DFT results

formula & symmetry & case & theory & Debye temperature from elastic wave velocities [K] \\
\hline
Sr$_3$SeTe$_2$ & P$\bar{3}$m1 & - & r²SCAN & 230.1 \\
BeB$_2$C$_2$ & Pnnm & - & PBEsol & 1138 \\
NpIn$_3$ & Pm$\bar{3}$m & - & PBEsol & 246.5 \\
Ba$_2$LuAsO$_6$ & Fm$\bar{3}$m & - & PBEsol & 490.4 \\
InGa$_2$BAs$_4$ & R3m & - & PBEsol & 319.6 \\
CaInO$_2$Cl & C2/m & - & PBEsol & 281.6 \\
Sc$_2$TiIn & P4/mmm & lattice parameters set to Sc$_2$ZrIn values & HSE06 & 315.7 \\
Ti$_5$SiO$_{12}$ & P1 & - & rigid-ion Morse (force field) & 329.9 \\
In3BP4 & Amm2 & - & MACE-MPA-0 (machine-learned potential) & 289.4 \\
MgZr$_3$ & Fmmm & - & PBEsol & 333.6 \\
Ca4PbTeSe4 & I4/m & - & PBEsol & 270.8 \\
AlMo$_5$ & Cmmm & - & HSE06 & 464.0 \\